δ-zinc(II) chloride, temperature: 300; Boltzmann equation in PET-MAD, on a structure that the potential relaxed and DFT didn't; directionally averaged lattice contribution to the thermal conductivity at 300 K (MLFF + BTE) 0.76 W m-1 K-1; lattice thermal conductivity along the most conductive direction at 300 K from the Boltzmann transport equation with a machine-learned potential 0.82 W m-1 K-1; smallest principal value of the MLIP-based BTE lattice thermal conductivity tensor at 300 K 0.68 W m-1 K-1; MLIP-based Boltzmann-transport lattice thermal conductivity anisotropy (highest/lowest direction) at 300 K 1.21; average isotopically pure lattice thermal conductivity at 300 K (BTE, machine-learning potential) 0.76 W m-1 K-1; mean relative phonon linewidth at 300 K (BTE, machine-learning potential) 4.0 %
monoclinic LiZnB₃C₃ [C2/m]; DFT-r2SCAN; E_form -0.09 eV per atom
Ba2AlTaO6 [P4/mmm]; DFT-PBE; computed direct band gap 1.380 eV
monoclinic phosphorus nitride imide [Cc], wavelength: 532; crystal optics for second-harmonic generation (r2SCAN+rVV10's bands, shifted to HSE06's gap); birefringence (λ = 532 nm) 0.074; minimum phase-matchable second-harmonic wavelength λSH 301 nm
orthorhombic iron(IV) fluoride [Fdd2]; r2SCAN+U; net spin moment 0.00 Bohr magnetons per atom
cubic YPt₂Sn [Fm3̄m]; PET-OMAD-S (machine-learned potential); lowest optical phonon frequency at Γ (imaginary shown as negative) 35.74 cm^-1
famatinite Cu₃SbS₄; DFT-PBE; D_calc 4.58 g/cm^3; E_compound − E_competing phases -6 meV per atom; crystal binding energy relative to isolated atoms 3.42 eV per atom; total DOS at the Fermi energy 0.288 per eV per atom [experiment: density 4.58 g/cm³ (famatinite)]
TiSSe [P-3m1]; DFT (LDA); density of states at the Fermi energy 0.327 states/eV per atom